Calculations on ZrSrSb$_2$ (space group R3m) with r2SCAN+rVV10 yield an E$_{hull}$ of 58 meV/atom, a cohesive energy (E$_{coh}$) of 4.34 eV per atom, a Fermi-level density of states of 0.24 per eV per atom, an unenhanced Sommerfeld coefficient γ of 2.28 mJ/(mol K²), a calculated density of 5.78 g/cm^3 and an energy of formation including the spin-orbit interaction of -0.960 eV per atom.
Calculations on sillenite-type VBi$_{12}$O$_{20}$ with r2SCAN+U yield a molar heat capacity at constant volume at 50 K of 224 J/(mol K), a molar heat capacity at constant volume at 100 K of 396 J/(mol K), a molar heat capacity at constant volume at 200 K of 597 J/(mol K), a molar heat capacity at constant volume at 298 K of 693 J/(mol K), a molar heat capacity at constant volume at 600 K of 785 J/(mol K) and a molar heat capacity at constant volume at 1000 K of 808 J/(mol K).